With DFT-PBEsol, we obtain for orthorhombic Hf-Ti-In compound HfTi$_2$In (Pmmm) an a of 3.096 Å, a unit-cell parameter b of 3.803 Å, a c-axis length of 6.364 Å, a mass per unit volume of 8.622 g/cm3 and a mean distance to the closest neighbouring atom of 2.919 Å.